Calculated properties

Crystal, Symmetry, Theory, Result
Ni6SbTe2, I4mm, PBEsol, unit cell volume 266.7 Å³; number of atoms in the cell 18
Ti2Rh3, "Immm, no. 71", r2SCAN, unit cell volume 147.3 Å³; number of atoms in the cell 10; volume per atom 14.73 Å³
MgRhSi2, P21/m, HSE06, unit cell volume 127.4 Å³; number of atoms in the cell 8; volume per atom 15.92 Å³
KVS2, R3m, PBEsol, "unit cell volume (hexagonal axes, 12 atoms) 238.6 Å³; volume per atom 19.89 Å³"
ordered WS0.5Se1.5, "P2/m, no. 10", SevenNet-l3i5+D3(BJ) (machine-learned potential), unit cell volume 231.1 Å³; number of atoms in the cell 12
Zr10Sb7, P-31m, r2SCAN, unit cell volume 380.3 Å³; number of formula units Z 1; volume per atom 22.37 Å³
InGa2AlSb4, P3m1, PET-MAD-S 1.6 (machine-learned potential), unit cell volume (8 atoms) 244.4 Å³
ordered Sn0.25Si0.75, "P-4m2, no. 115", LDA, unit cell volume 91.01 Å³; number of atoms in the cell 4; volume per atom 22.75 Å³
In3GaAs2Sb2, "R3m, no. 160", PET-OMAD-S (machine-learned potential), "unit cell volume (hexagonal axes, 24 atoms) 717.2 Å³; volume per atom 29.88 Å³"
B33 HfPt, -, BLYP, unit cell volume 158.8 Å³; number of formula units Z 4
Na2SrHgSb2, P3m1, PBEsol, unit cell volume 164.2 Å³; number of atoms in the cell 6
RbHfZr4O2N4, "P-6m2, no. 187", r2SCAN, unit cell volume 155.5 Å³; number of formula units Z 1
Ba4CoFeN4, "Pnma, no. 62", r2SCAN, unit cell volume 1764 Å³; number of formula units Z 8
BaIn2O4, "Fd-3m, no. 227", r2SCAN, unit cell volume (Z = 8) 903.4 Å³
BeMnSe2, I-42d, LDA, unit cell volume (Z = 4) 303.0 Å³
YGaSi2O7, "C2, no. 5", PET-OMAD-S (machine-learned potential), unit cell volume 250.3 Å³; number of formula units Z 2; volume per atom 11.38 Å³